First-principles data

Crystal & Symmetry & Method & Coefficient of the T-linear term in the electronic heat capacity [mJ/(mol K²)] \\
\hline
orthorhombic SnFe2Ge & Immm & PBEsol+DMFT & 5.172 \\